## SrSi7N10 (space group Pc), C replacing N, Wyckoff position 2a at (0.63, 0.13, 0.3), chemical potentials most favourable to the defect
r2SCAN with HSE06 band edges results
defect formation energy at the valence band maximum (q = +3): -0.45 eV
defect formation energy at the valence band maximum (q = +2): 0.33 eV
defect formation energy at the valence band maximum (q = +1): 1.29 eV
defect formation energy at the valence band maximum (q = 0): 2.28 eV
defect formation energy at the valence band maximum (q = -1): 4.06 eV

## PZT 25/75 (space group I4mm), H interstitial, in the growth regime where the defect forms most readily
r2SCAN with HSE06 band edges results
defect formation energy at the valence band maximum (q = +1): -0.85 eV
defect formation energy at the valence band maximum (q = -1): 4.90 eV

## hexagonal yttrium hydroxide, O vacancy, in the growth regime where the defect forms most readily
r2SCAN with HSE06 band edges results
remark: further charges may be stable
defect formation energy at the valence band maximum (q = +2): -3.53 eV
defect formation energy at the valence band maximum (q = 0): 2.21 eV

## ordered Cd0.5Zn0.5Te (space group Cm), Zn vacancy, Wyckoff position 2a at (0.49, 0, 0.49), chemical potentials most favourable to the defect
r2SCAN+rVV10 with HSE06 band edges results
defect formation energy at the valence band maximum (q = +2): 1.61 eV
defect formation energy at the valence band maximum (q = +1): 1.80 eV
defect formation energy at the valence band maximum (q = 0): 1.76 eV
defect formation energy at the valence band maximum (q = -1): 1.97 eV
defect formation energy at the valence band maximum (q = -2): 2.43 eV

## Al4SnO7 (space group Pmn21), Cl replacing O, 4b lattice site, (x, y, z) = (0.15, 0.2, 0.66), growth limit where this defect forms most easily
r2SCAN with HSE06 band edges results
remark: further charges may be stable
defect formation energy at the valence band maximum (q = +1): -1.14 eV
defect formation energy at the valence band maximum (q = 0): 2.62 eV
defect formation energy at the valence band maximum (q = -1): 7.64 eV